Simulation summary

crystal & symmetry & method & result \\
\hline
tetragonal Li$_8$N$_2$Se & I4$_1$md & DFT (r2SCAN) & largest component of the Pockels tensor 0.82 pm/V; (n³r)_max 9.02 pm/V; maximum n³r/ε with ε along the applied field 0.49 pm/V \\
monoclinic SrBa$_3$N$_2$F$_2$ & Cm & DFT (r2SCAN) & largest component of the Pockels tensor 16.7 pm/V; (n³r)_max 195 pm/V; maximum n³r/ε with ε along the applied field 5.75 pm/V \\
Nb2Si2O8(SO4) & Cc & DFT (r2SCAN) & largest component of the Pockels tensor 1.91 pm/V; (n³r)_max 10.7 pm/V; maximum n³r/ε with ε along the applied field 1.15 pm/V \\
rhombohedral CdS & R3m & r2SCAN and r2SCAN+rVV10 & largest component of the Pockels tensor 3.22 pm/V; (n³r)_max 41.0 pm/V; maximum n³r/ε with ε along the applied field 4.55 pm/V \\
orthorhombic SnBa$_2$S$_4$ & Ama2 & r2SCAN and r2SCAN+rVV10 & largest component of the Pockels tensor 3.62 pm/V; (n³r)_max 36.6 pm/V; maximum n³r/ε with ε along the applied field 3.45 pm/V \\
monoclinic NdK$_2$P$_5$O$_{15}$ & Cc & DFT (r2SCAN) & largest component of the Pockels tensor 0.72 pm/V; (n³r)_max 2.91 pm/V; maximum n³r/ε with ε along the applied field 0.40 pm/V \\
K3AsS3 & P213 & r2SCAN and r2SCAN+rVV10 & largest component of the Pockels tensor 0.60 pm/V; (n³r)_max 3.88 pm/V; maximum n³r/ε with ε along the applied field 0.50 pm/V; index of refraction (n) 1.864 \\
monoclinic TaLaCa$_2$O$_6$ & Pc & DFT (r2SCAN) & largest component of the Pockels tensor 3.70 pm/V; (n³r)_max 30.8 pm/V; maximum n³r/ε with ε along the applied field 1.19 pm/V \\